DFT results

r²SCAN predicts that Gd₂O₃ (R-3c) has an elastic stiffness constant C11 of 254 GPa, an elastic stiffness constant C12 of 132 GPa, an elastic stiffness constant C13 of 90.3 GPa, an elastic stiffness constant C33 of 158 GPa, an elastic stiffness constant C44 of 58.8 GPa and an elastic stiffness constant C14 of 7.1 GPa.

r²SCAN gives La₄In (P2₁/c) an elastic stiffness constant C44 of 6.4 GPa, an elastic stiffness constant C55 of 15.7 GPa, an elastic stiffness constant C66 of 16.8 GPa, an elastic stiffness constant C15 of 3.1 GPa, an elastic stiffness constant C25 of -1.9 GPa and an elastic stiffness constant C35 of -4.2 GPa.

r²SCAN predicts that Y₉Al₃N₂ (P-3m1) has an elastic stiffness constant C11 of 141 GPa, an elastic stiffness constant C12 of 38.3 GPa, an elastic stiffness constant C13 of 33.6 GPa, an elastic stiffness constant C33 of 146 GPa, an elastic stiffness constant C44 of 43.8 GPa and an elastic stiffness constant C14 of -5.6 GPa.

r²SCAN predicts that Ba₂Lu₂O₅ (Ima2) has an elastic stiffness constant C11 of 148 GPa, an elastic stiffness constant C12 of 78.6 GPa, an elastic stiffness constant C13 of 65.2 GPa, an elastic stiffness constant C22 of 167 GPa, an elastic stiffness constant C23 of 60.0 GPa and an elastic stiffness constant C33 of 162 GPa.

r2SCAN+rVV10 predicts that Tl₃Ca₂UTe₆ (C2/m) has an elastic stiffness constant C46 of 10.9 GPa.

r²SCAN predicts that LaIr (P63/mmc) has an elastic stiffness constant C11 of 138 GPa, an elastic stiffness constant C12 of 77.4 GPa, an elastic stiffness constant C13 of 78.2 GPa, an elastic stiffness constant C33 of 154 GPa and an elastic stiffness constant C44 of 30.0 GPa.

r²SCAN predicts that Sr₃CaRh (C2/m) has an elastic stiffness constant C46 of 0.9 GPa.

r²SCAN gives Pt3GeBi2 (Cmcm) an elastic stiffness constant C44 of 35.1 GPa, an elastic stiffness constant C55 of 26.7 GPa and an elastic stiffness constant C66 of 25.1 GPa.

r2SCAN+rVV10 predicts that La₄PSeS₂ (P2/m) has an elastic stiffness constant C44 of 66.5 GPa, an elastic stiffness constant C55 of 66.2 GPa, an elastic stiffness constant C66 of 47.0 GPa, an elastic stiffness constant C15 of -27.6 GPa, an elastic stiffness constant C25 of 27.3 GPa and an elastic stiffness constant C35 of 0.2 GPa.

r²SCAN gives Ag₃ZnF₇ (Cm) an elastic stiffness constant C44 of 21.3 GPa, an elastic stiffness constant C55 of 17.0 GPa, an elastic stiffness constant C66 of 20.8 GPa, an elastic stiffness constant C15 of 14.3 GPa, an elastic stiffness constant C25 of -7.1 GPa and an elastic stiffness constant C35 of 2.6 GPa.

r²SCAN predicts that La2Ni4IrGe3 (P-4m2) has an elastic stiffness constant C11 of 177 GPa, an elastic stiffness constant C12 of 69.2 GPa, an elastic stiffness constant C13 of 114 GPa, an elastic stiffness constant C33 of 168 GPa, an elastic stiffness constant C44 of 49.2 GPa and an elastic stiffness constant C66 of 31.8 GPa.

r2SCAN+rVV10 predicts that Y4SiSbSe2 (P2/m) has an elastic stiffness constant C44 of 60.5 GPa, an elastic stiffness constant C55 of 59.5 GPa, an elastic stiffness constant C66 of 49.6 GPa, an elastic stiffness constant C15 of -18.6 GPa, an elastic stiffness constant C25 of 17.3 GPa and an elastic stiffness constant C35 of 1.6 GPa.

r²SCAN gives BaSrPdAu (Amm2) an elastic stiffness constant C11 of 58.0 GPa, an elastic stiffness constant C12 of 31.7 GPa, an elastic stiffness constant C13 of 30.1 GPa, an elastic stiffness constant C22 of 57.4 GPa, an elastic stiffness constant C23 of 23.7 GPa and an elastic stiffness constant C33 of 55.8 GPa.

r²SCAN gives La₃Cu₂Sn₂ (Immm) an elastic stiffness constant C44 of 25.3 GPa, an elastic stiffness constant C55 of 14.2 GPa and an elastic stiffness constant C66 of 45.7 GPa.

r²SCAN gives MgPd2In4 (R-3m) an elastic stiffness constant C11 of 91.3 GPa, an elastic stiffness constant C12 of 55.1 GPa, an elastic stiffness constant C13 of 46.5 GPa, an elastic stiffness constant C33 of 98.2 GPa, an elastic stiffness constant C44 of 19.9 GPa and an elastic stiffness constant C14 of -6.1 GPa.

r²SCAN predicts that La₈AuIn₂ (C2/m) has an elastic stiffness constant C11 of 50.0 GPa, an elastic stiffness constant C12 of 27.6 GPa, an elastic stiffness constant C13 of 26.2 GPa, an elastic stiffness constant C22 of 71.9 GPa, an elastic stiffness constant C23 of 33.0 GPa and an elastic stiffness constant C33 of 62.4 GPa.